SrCuScSe3 (P2_1/m, no. 11) / r2SCAN / mean Bader effective charge Q_B of Sr: 1.52 e / mean Bader effective charge Q_B of Cu: 0.30 e / mean Bader effective charge Q_B of Sc: 1.81 e / mean Bader effective charge Q_B of Se: -1.21 e
Y3NiGa2Al3 (P-62m, no. 189) / r2SCAN / mean Bader effective charge Q_B of Y: 1.56 e / mean Bader effective charge Q_B of Ni: -2.14 e / mean Bader effective charge Q_B of Ga: -1.99 e / mean Bader effective charge Q_B of Al: 0.48 e
HfTi4Ir (C2/m, no. 12) / r2SCAN / mean Bader effective charge Q_B of Hf: 0.61 e / mean Bader effective charge Q_B of Ti: 0.60 e / mean Bader effective charge Q_B of Ir: -3.00 e
Zr3Ti2Ge3 (P6_3/mcm, no. 193) / r2SCAN / mean Bader effective charge Q_B of Zr: 1.15 e / mean Bader effective charge Q_B of Ti: 1.06 e / mean Bader effective charge Q_B of Ge: -1.86 e
PdPtAgZn (P4mm, no. 99) / r2SCAN / mean Bader effective charge Q_B of Pd: -0.29 e / mean Bader effective charge Q_B of Pt: -0.49 e / mean Bader effective charge Q_B of Ag: 0.17 e / mean Bader effective charge Q_B of Zn: 0.61 e
SrAgAu10 (Pmmm, no. 47) / r2SCAN / mean Bader effective charge Q_B of Sr: 1.52 e / mean Bader effective charge Q_B of Ag: 0.33 e / mean Bader effective charge Q_B of Au: -0.19 e
Au3Ga2Te4 (C2/c, no. 15) / r²SCAN+rVV10 / mean Bader effective charge Q_B of Au: -0.30 e / mean Bader effective charge Q_B of Ga: 0.73 e / mean Bader effective charge Q_B of Te: -0.14 e
C20H12CuN2O4 (P21/c) / r²SCAN+rVV10 / mean Bader effective charge Q_B of N: -1.30 e / mean Bader effective charge Q_B of H: 0.10 e / mean Bader effective charge Q_B of Cu: 1.16 e / mean Bader effective charge Q_B of C: 0.26 e / mean Bader effective charge Q_B of O: -1.23 e
DyBi2O4Cl (P4/mmm, no. 123) / r2SCAN / mean Bader effective charge Q_B of Dy: 2.25 e / mean Bader effective charge Q_B of Bi: 1.89 e / mean Bader effective charge Q_B of O: -1.31 e / mean Bader effective charge Q_B of Cl: -0.78 e
Er2Rh3Ge5 (C2/c, no. 15) / r2SCAN / mean Bader effective charge Q_B of Er: 1.68 e / mean Bader effective charge Q_B of Rh: -0.87 e / mean Bader effective charge Q_B of Ge: -0.15 e
LaCoS3 (Pnma, no. 62) / r2SCAN / mean Bader effective charge Q_B of La: 1.88 e / mean Bader effective charge Q_B of Co: 0.82 e / mean Bader effective charge Q_B of S: -0.90 e
Ti2MnIr (Fm-3m, no. 225) / r2SCAN / mean Bader effective charge Q_B of Ti: 1.44 e / mean Bader effective charge Q_B of Mn: -0.45 e / mean Bader effective charge Q_B of Ir: -2.42 e